When La₂Pd₃Ga₄Sn intermetallic (P-4m2) is calculated with DFT-r2SCAN, the shear modulus is 28.6 GPa, the Young's modulus is 78.3 GPa, the Poisson ratio is 0.37, the density is 8.08 g/cm³, the hydrostatic bulk modulus is 97.9 GPa and the universal anisotropy index is 0.49.
When CsYSc3Ru3Sn (I-4m2) is calculated with DFT-r2SCAN, the shear modulus is 24 GPa and the Young's modulus is 61 GPa.
When C32H26Mn2N4O10 (P-1) is calculated with r2SCAN+rVV10, the shear modulus is 5.8 GPa, the Young's modulus is 15.8 GPa, the Poisson ratio is 0.37, the density is 1.77 g/cm³, the hydrostatic bulk modulus is 18.9 GPa and the universal anisotropy index is 7.2.
We ran r2SCAN+U on the tin molybdenum oxide Sn₂MoO₆ (Cc) and found that its shear modulus is 99 GPa and its Young's modulus is 258 GPa.
When In₅P₃S₃ (Pmm2) is calculated with r2SCAN+rVV10, the shear modulus is 18 GPa and the Young's modulus is 46 GPa.
When Y₂Cu₃Zn₁₄ intermetallic (R-3m) is calculated with DFT-r2SCAN, the shear modulus is 57 GPa and the Young's modulus is 145 GPa.
We ran r2SCAN+rVV10 on C₁₃H₁₅NO₂ (P-1) and found that its shear modulus is 5.9 GPa, its Young's modulus is 15.5 GPa, its Poisson ratio is 0.31, its density is 1.37 g/cm³, its hydrostatic bulk modulus is 12.5 GPa and its universal anisotropy index is 4.5.
When the yttrium nickel silicide YNiSi (Pnma) is calculated with DFT-r2SCAN, the shear modulus is 66.1 GPa, the Young's modulus is 167 GPa, the Poisson ratio is 0.26, the density is 5.73 g/cm³, the hydrostatic bulk modulus is 115 GPa and the universal anisotropy index is 0.41.
We ran r2SCAN+rVV10 on Hg3Se2S (Cmc21) and found that its shear modulus is 12.4 GPa, its Young's modulus is 34.7 GPa, its Poisson ratio is 0.40, its density is 7.87 g/cm³, its hydrostatic bulk modulus is 55.3 GPa and its universal anisotropy index is 0.34.
When the magnesium nickel palladium fluoride MgNiPdF₆ (P4₂nm) is calculated with r2SCAN+U, the shear modulus is 34.6 GPa, the Young's modulus is 93.9 GPa, the Poisson ratio is 0.36, the density is 4.66 g/cm³, the hydrostatic bulk modulus is 109 GPa and the universal anisotropy index is 3.4.
We ran DFT-r2SCAN on Sc₆Ni₅ intermetallic (Immm) and found that its shear modulus is 40.1 GPa, its Young's modulus is 106 GPa, its Poisson ratio is 0.32, its density is 5.08 g/cm³, its hydrostatic bulk modulus is 99.0 GPa and its universal anisotropy index is 0.17.
When RaMnPF (P4/nmm) is calculated with DFT-r2SCAN, the shear modulus is 33 GPa and the Young's modulus is 82 GPa.
When GdNi₂Ga intermetallic (Pnma) is calculated with DFT-r2SCAN, the shear modulus is 36 GPa and the Young's modulus is 98 GPa.
When GdYH₂O₂ (Pmc2₁) is calculated with DFT-r2SCAN, the shear modulus is 69 GPa and the Young's modulus is 174 GPa.
We ran r2SCAN+U on the silver cobalt ruthenium fluoride AgCoRuF₆ (P-31c) and found that its shear modulus is 14.7 GPa, its Young's modulus is 40.6 GPa, its Poisson ratio is 0.38, its density is 4.93 g/cm³, its hydrostatic bulk modulus is 49.9 GPa and its universal anisotropy index is 0.77.
Measurements on InF3 (R-3c) find a density of 4.39 g/cm³ (hexagonal, 298 K). When InF3 (R-3c) is calculated with DFT-r2SCAN, the shear modulus is 22.5 GPa, the Young's modulus is 49.3 GPa, the Poisson ratio is 0.10, the density is 4.83 g/cm³, the hydrostatic bulk modulus is 15.3 GPa and the universal anisotropy index is 5.1.